DFT results

With DFT (LDA), we obtain for an atomically thin sheet of SnZnS$_{2}$ (two stacked monolayers, same orientation, sulfur over hollow sites) a DOS within ~0.2 eV of E$_{F}$ of 0.270 states/eV per atom. With DFT (LDA), we obtain for CsC4N3 (P-1) (remark: doubtful: it includes the strain energy of another functional's geometry) a formation energy from the elements of 0.11 eV/atom. With DFT-r2SCAN, we obtain for Ca$_{3}$Pb (Pm-3m) an interband part of Im ε(ω) at a photon energy of 0.5 eV of 11, an interband part of Im ε(ω) at a photon energy of 0.75 eV of 10, an interband part of Im ε(ω) at a photon energy of 1 eV of 13, an interband part of Im ε(ω) at a photon energy of 1.25 eV of 13, an interband part of Im ε(ω) at a photon energy of 1.5 eV of 18 and an interband part of Im ε(ω) at a photon energy of 2 eV of 27. With DFT-r2SCAN, we obtain for LaYScZn (P4mm) a formation energy from the elements of -0.16 eV/atom. Calculations on RhTaO4 (Cmmm) with DFT-r2SCAN yield an interband part of Im ε(ω) at a photon energy of 0.5 eV of 0.03, an interband part of Im ε(ω) at a photon energy of 0.75 eV of 0.04, an interband part of Im ε(ω) at a photon energy of 1 eV of 0.17, an interband part of Im ε(ω) at a photon energy of 1.25 eV of 0.49, an interband part of Im ε(ω) at a photon energy of 1.5 eV of 1.6 and an interband part of Im ε(ω) at a photon energy of 2 eV of 2.5. With DFT-HSE06, we obtain for calcite-type FeBO$_{3}$ a calculated smallest direct band-gap energy E$_{g}$,dir of 3.67 eV. Calculations on K2NiF4-type Ca$_{2}$SiO$_{4}$ (600 K) with DFT-r2SCAN yield a cubic anharmonic force as a percentage of the harmonic force at classical thermal displacements of 17, a 4ph percentage of the scattering rate of heat-carrying modes of 13 and a tunnelling contribution as a percentage of thermal conductivity of 9. Calculations on LaY3 (P63/mmc) with DFT-r2SCAN yield a volume scaling exponent of the magnetic moment of 0.66 and an incompressibility K of 35.7 GPa. Calculations on Si$_{4}$As$_{7}$N (R3) with r2SCAN+rVV10 yield a DOS within ~0.4 eV of E$_{F}$ of 0.158 states/eV per atom. With DFT-r2SCAN, we obtain for YTh$_{3}$ (Pm-3m) a bulk modulus K of 50 GPa. With DFT-r2SCAN, we obtain for Cs4In2SeCl9 (Cm) (far pair) a calculated largest energy gap near the Fermi level of 1.497 eV and a calculated highest occupied to lowest unoccupied eigenvalue gap of 0.742 eV. With DFT-r2SCAN, we obtain for Rh$_{6}$Zn$_{5}$B (Immm) an average Bader volume of Rh of 15.5 Å^3, an average Bader volume of Zn of 10.4 Å^3 and an average Bader volume of B of 8.2 Å^3. Calculations on K$_{2}$Cd(N$_{3}$)$_{4}$ (C2/m) with DFT-r2SCAN yield a non-SOC r2SCAN band gap of 3.31 eV. With DFT-r2SCAN, we obtain for a neutral niobium-site vacancy (V$_{\mathrm{Nb}}$) (site 5 of 5) in TaNb$_{14}$Sb (P4/mmm) (cell size N$_{atoms}$ = 32) (remark: doubtful: the result may have an error that comes from the set-up or the analysis) a mean outward NN displacement Δr around the defect of -0.027 angstrom. Calculations on SnSi (F-43m) with DFT-r2SCAN yield a mass per unit volume of 4.48 g/cm3, a signed distance to the hull of all other phases (positive above) of 149 meV per atom and a cohesive energy E$_{c}$ of 3.81 eV/atom. Calculations on Rb$_{2}$TlSb$_{2}$ (C2/m) with r2SCAN+rVV10 yield a reflection dip wavelength λ$_{dip}$ of 630 nm and a R$_{min}$ at the reflectivity dip of 29 %.